DFT results

Compound; Symmetry; Theory; Remark; Magnetic moment [μB per formula unit]
F11HgOs2; #12; r2SCAN; -; 0.00
Rb2LiRhH6; P-3m1; r2SCAN+rVV10; -; 0.00
Mg2MnPCl3; P3m1; r2SCAN+rVV10; -; 0.00
Fe3Rh2Ge; Fd-3m; PBE; another spin order may be lower; 10.01
CoSnAs2O6; I-42d; r2SCAN+U; -; 0.00
Bi4K5; #12; r2SCAN+rVV10; -; 0.00
Ga2Ge2O7; #12; HSE06; -; 0.00
AgFe2Ni3; #123; WC; another spin order may be lower; 6.84
K4W4O13; Cmcm; r2SCAN; -; 0.00
Rh2Si3Te3; #7; r2SCAN+rVV10; -; 0.00
GdGeNi; #194; PBEsol; another spin order may be lower; 7.07
I4InNa; #14; r2SCAN+rVV10; -; 0.00
GaMn2NiO6; #1; r2SCANh; the magnetic order is undecided; 5.0
Al2GaIr4; #139; r2SCAN; -; 0.00
HfNb2S2; #107; MS2; -; 0.00
OsSTe; #198; r2SCANh; -; 0.00